Calculated properties

formula, symmetry, functional, remark, result
Rh4Sb3Te5, R3, r2SCAN, -, energy above the hull (EAH) 15 meV atom⁻¹; cohesive energy 3.92 eV atom⁻¹; DOS at EF 0.38 per eV per atom; unrenormalized Sommerfeld coefficient γ0 10.8 mJ/(mol K²); density ρ 8.71 g/cm3; energy of formation including the spin-orbit interaction -0.511 eV atom⁻¹
W-Mn-Al compound WMnAl2, P4mm, r2SCAN, -, energy above the hull (EAH) 142 meV atom⁻¹; cohesive energy 4.69 eV atom⁻¹; DOS at EF 0.25 per eV per atom; unrenormalized Sommerfeld coefficient γ0 2.36 mJ/(mol K²); density ρ 8.94 g/cm3; energy of formation including the spin-orbit interaction -0.083 eV atom⁻¹
Mg-Ga-Al compound Mg6Ga5Al, Immm, r2SCAN, -, energy above the hull (EAH) 50 meV atom⁻¹; cohesive energy 2.44 eV atom⁻¹; DOS at EF 0.31 per eV per atom; unrenormalized Sommerfeld coefficient γ0 8.9 mJ/(mol K²); density ρ 3.91 g/cm3
Y-Co-Ga compound Y8CoGa3, P6_3mc, r2SCAN, -, energy above the hull (EAH) 0.0 meV atom⁻¹; cohesive energy 4.29 eV atom⁻¹; DOS at EF 0.06 per eV per atom; unrenormalized Sommerfeld coefficient γ0 1.7 mJ/(mol K²); density ρ 5.34 g/cm3
Sr-Ca-Cu compound SrCaCu2, Amm2, r2SCAN, -, energy above the hull (EAH) 32 meV atom⁻¹; cohesive energy 2.98 eV atom⁻¹; DOS at EF 0.56 per eV per atom; unrenormalized Sommerfeld coefficient γ0 5.28 mJ/(mol K²); density ρ 4.07 g/cm3
Mg-Ag-Sn compound MgAg8Sn2, C2/m, r2SCAN, -, energy above the hull (EAH) 41 meV atom⁻¹; cohesive energy 2.84 eV atom⁻¹; DOS at EF 0.26 per eV per atom; unrenormalized Sommerfeld coefficient γ0 6.8 mJ/(mol K²); density ρ 9.12 g/cm3; energy of formation including the spin-orbit interaction -0.006 eV atom⁻¹
Pt-Au-Zn compound Pt2AuZn5, I4/mmm, r2SCAN, -, energy above the hull (EAH) 82 meV atom⁻¹; cohesive energy 3.13 eV atom⁻¹; DOS at EF 0.29 per eV per atom; unrenormalized Sommerfeld coefficient γ0 5.44 mJ/(mol K²); density ρ 12.97 g/cm3; energy of formation including the spin-orbit interaction -0.344 eV atom⁻¹
Ti6Bi2P, P-62m, r2SCAN, -, energy above the hull (EAH) 0.0 meV atom⁻¹; cohesive energy 4.56 eV atom⁻¹; DOS at EF 0.91 per eV per atom; unrenormalized Sommerfeld coefficient γ0 19.35 mJ/(mol K²); density ρ 7.46 g/cm3; energy of formation including the spin-orbit interaction -0.534 eV atom⁻¹
CoNiPt2, Pmmm, r2SCAN, -, energy above the hull (EAH) 4 meV atom⁻¹; cohesive energy 5.32 eV atom⁻¹; DOS at EF 0.89 per eV per atom; unrenormalized Sommerfeld coefficient γ0 8.36 mJ/(mol K²); density ρ 15.91 g/cm3; energy of formation including the spin-orbit interaction -0.126 eV atom⁻¹
iron gallium nitride (Fe3GaN), Cmcm, r2SCAN, -, energy above the hull (EAH) 218 meV atom⁻¹; cohesive energy 4.37 eV atom⁻¹; DOS at EF 0.48 per eV per atom; unrenormalized Sommerfeld coefficient γ0 5.60 mJ/(mol K²); density ρ 7.49 g/cm3
Sc-Zr-Cu compound Sc5ZrCu4, P4/mmm, r2SCAN, -, energy above the hull (EAH) 20 meV atom⁻¹; cohesive energy 4.35 eV atom⁻¹; DOS at EF 0.74 per eV per atom; unrenormalized Sommerfeld coefficient γ0 17.5 mJ/(mol K²); density ρ 5.17 g/cm3
barium strontium gallium germanide (BaSrGaGe), Amm2, r2SCAN, -, energy above the hull (EAH) 45 meV atom⁻¹; cohesive energy 3.25 eV atom⁻¹; DOS at EF 0.42 per eV per atom; unrenormalized Sommerfeld coefficient γ0 3.96 mJ/(mol K²); density ρ 4.69 g/cm3
Ca3Au2In9, Immm, r2SCAN, -, energy above the hull (EAH) 58 meV atom⁻¹; cohesive energy 2.93 eV atom⁻¹; DOS at EF 0.28 per eV per atom; unrenormalized Sommerfeld coefficient γ0 9.1 mJ/(mol K²); density ρ 7.40 g/cm3; energy of formation including the spin-orbit interaction -0.457 eV atom⁻¹
Pd3BiSb2, Cmcm, r2SCAN, -, energy above the hull (EAH) 1 meV atom⁻¹; cohesive energy 3.67 eV atom⁻¹; DOS at EF 0.42 per eV per atom; unrenormalized Sommerfeld coefficient γ0 5.94 mJ/(mol K²); density ρ 10.04 g/cm3; energy of formation including the spin-orbit interaction -0.366 eV atom⁻¹
Hf-Pd-Ga compound Hf4PdGa, I422, r2SCAN, -, energy above the hull (EAH) 54 meV atom⁻¹; cohesive energy 5.83 eV atom⁻¹; DOS at EF 0.84 per eV per atom; unrenormalized Sommerfeld coefficient γ0 11.88 mJ/(mol K²); density ρ 12.61 g/cm3; energy of formation including the spin-orbit interaction -0.438 eV atom⁻¹
Sr2Au3Sn4Bi, P-4m2, r2SCAN, -, energy above the hull (EAH) 99 meV atom⁻¹; cohesive energy 3.37 eV atom⁻¹; DOS at EF 0.35 per eV per atom; unrenormalized Sommerfeld coefficient γ0 8.4 mJ/(mol K²); density ρ 8.86 g/cm3; energy of formation including the spin-orbit interaction -0.448 eV atom⁻¹
gold indium zirconium telluride (AuInZrTe3), Cmcm, r2SCAN+rVV10, -, energy above the hull (EAH) 106 meV atom⁻¹; cohesive energy 3.90 eV atom⁻¹; DOS at EF 0.10 per eV per atom; unrenormalized Sommerfeld coefficient γ0 1.50 mJ/(mol K²); density ρ 7.87 g/cm3; energy of formation including the spin-orbit interaction -0.566 eV atom⁻¹
Ca-Au-Zn compound Ca5Au5Zn2, C2/m, r2SCAN, -, energy above the hull (EAH) 70 meV atom⁻¹; cohesive energy 3.23 eV atom⁻¹; DOS at EF 0.50 per eV per atom; unrenormalized Sommerfeld coefficient γ0 14.2 mJ/(mol K²); density ρ 7.70 g/cm3; energy of formation including the spin-orbit interaction -0.697 eV atom⁻¹
Sr-Au-Al compound SrAu6Al3, P1, r2SCAN, -, energy above the hull (EAH) 74 meV atom⁻¹; cohesive energy 3.77 eV atom⁻¹; DOS at EF 0.30 per eV per atom; unrenormalized Sommerfeld coefficient γ0 7.0 mJ/(mol K²); density ρ 11.08 g/cm3; energy of formation including the spin-orbit interaction -0.473 eV atom⁻¹
Dy-Pt-Al compound DyPtAl, Pnma, r2SCAN, 4f levels left out, energy above the hull (EAH) 0.0 meV atom⁻¹; DOS at EF 0.44 per eV per atom; unrenormalized Sommerfeld coefficient γ0 3.15 mJ/(mol K²); density ρ 10.94 g/cm3; energy of formation including the spin-orbit interaction -1.251 eV atom⁻¹
Cr-Rh compound Cr3Rh7, C2/m, r2SCAN, -, energy above the hull (EAH) 11 meV atom⁻¹; cohesive energy 5.00 eV atom⁻¹; DOS at EF 0.90 per eV per atom; unrenormalized Sommerfeld coefficient γ0 21.1 mJ/(mol K²); density ρ 10.72 g/cm3
zirconium rhodium silicide (Zr6Rh16Si7), Fm-3m, r2SCAN, -, energy above the hull (EAH) 11 meV atom⁻¹; cohesive energy 6.31 eV atom⁻¹; DOS at EF 0.50 per eV per atom; unrenormalized Sommerfeld coefficient γ0 34.5 mJ/(mol K²); density ρ 9.26 g/cm3
barium iridium germanide (BaIrGe2), Cmcm, r2SCAN, -, energy above the hull (EAH) 62 meV atom⁻¹; cohesive energy 4.84 eV atom⁻¹; DOS at EF 0.39 per eV per atom; unrenormalized Sommerfeld coefficient γ0 3.68 mJ/(mol K²); density ρ 8.60 g/cm3; energy of formation including the spin-orbit interaction -0.606 eV atom⁻¹
calcium rhodium germanide (Ca2RhGe), Amm2, r2SCAN, -, energy above the hull (EAH) 90 meV atom⁻¹; cohesive energy 4.01 eV atom⁻¹; DOS at EF 0.52 per eV per atom; unrenormalized Sommerfeld coefficient γ0 4.92 mJ/(mol K²); density ρ 4.35 g/cm3